- Zr4ZnSi in P4/mcc, tetragonal: DFT (r2SCAN) interband ε2 (0.5 eV) 70, interband ε2 (0.75 eV) 45, interband ε2 (1 eV) 38, interband ε2 (1.25 eV) 29, interband ε2 (1.5 eV) 26, interband ε2 (2 eV) 19
- Sc2ZrPt9 in P4/mmm, tetragonal: DFT (r2SCAN) interband ε2 (3 eV) 31, interband ε2 (5 eV) 9.1
- Ni6Al2B in Fm-3m, cubic: DFT (r2SCAN) interband ε2 (0.5 eV) 20, interband ε2 (0.75 eV) 49, interband ε2 (1 eV) 66, interband ε2 (1.25 eV) 50, interband ε2 (1.5 eV) 27, interband ε2 (2 eV) 16
- Ca7Ni4Si13 in P4/m, tetragonal: DFT (r2SCAN) interband ε2 (3 eV) 14, interband ε2 (5 eV) 8.5
- SrRh2Zn in R-3m: DFT (r2SCAN) interband ε2 (3 eV) 16, interband ε2 (5 eV) 3.3
- Sr3In2Ge in Cmcm, orthorhombic: DFT (r2SCAN) interband ε2 (0.5 eV) 12, interband ε2 (0.75 eV) 10, interband ε2 (1 eV) 14, interband ε2 (1.25 eV) 12, interband ε2 (1.5 eV) 15, interband ε2 (2 eV) 18
- LaAu9Sn2 in R-3m, rhombohedral: DFT (r2SCAN) interband ε2 (0.5 eV) 112, interband ε2 (0.75 eV) 68, interband ε2 (1 eV) 57, interband ε2 (1.25 eV) 30, interband ε2 (1.5 eV) 21, interband ε2 (2 eV) 20
- La6MgRu2 in C2/m, monoclinic: DFT (r2SCAN) interband ε2 (0.5 eV) 81, interband ε2 (0.75 eV) 66, interband ε2 (1 eV) 40, interband ε2 (1.25 eV) 33, interband ε2 (1.5 eV) 26, interband ε2 (2 eV) 23
- CuAu5 in Cmmm, orthorhombic: DFT (r2SCAN) interband ε2 (0.5 eV) 57, interband ε2 (0.75 eV) 15, interband ε2 (1 eV) 6.2, interband ε2 (1.25 eV) 3.0, interband ε2 (1.5 eV) 1.6, interband ε2 (2 eV) 4.6
- Ca8ZnGa2 in C2/m: DFT (r2SCAN) interband ε2 (3 eV) 5.4, interband ε2 (5 eV) 3.2
- HfRuC in P-62m: DFT (r2SCAN) interband ε2 (0.5 eV) 21, interband ε2 (0.75 eV) 12, interband ε2 (1 eV) 17, interband ε2 (1.25 eV) 12, interband ε2 (1.5 eV) 13, interband ε2 (2 eV) 17
- Sc3Pt3Zn in Cmcm, orthorhombic: DFT (r2SCAN) interband ε2 (0.5 eV) 54, interband ε2 (0.75 eV) 47, interband ε2 (1 eV) 43, interband ε2 (1.25 eV) 33, interband ε2 (1.5 eV) 24, interband ε2 (2 eV) 14
- Y2Pt5Cu2Au in P4/mbm, tetragonal: DFT (r2SCAN) interband ε2 (3 eV) 16, interband ε2 (5 eV) 6.8
- NiPdGe2 in Pmc2_1, orthorhombic: DFT (r2SCAN) interband ε2 (0.5 eV) 61, interband ε2 (0.75 eV) 33, interband ε2 (1 eV) 26, interband ε2 (1.25 eV) 25, interband ε2 (1.5 eV) 23, interband ε2 (2 eV) 24
- Sr2Ag3Au in Cm, monoclinic: DFT (r2SCAN) interband ε2 (0.5 eV) 57, interband ε2 (0.75 eV) 31, interband ε2 (1 eV) 18, interband ε2 (1.25 eV) 15, interband ε2 (1.5 eV) 17, interband ε2 (2 eV) 16
- Y6Mg23Ga in Fm-3m, cubic: DFT (r2SCAN) interband ε2 (0.5 eV) 114, interband ε2 (0.75 eV) 75, interband ε2 (1 eV) 55, interband ε2 (1.25 eV) 34, interband ε2 (1.5 eV) 21, interband ε2 (2 eV) 22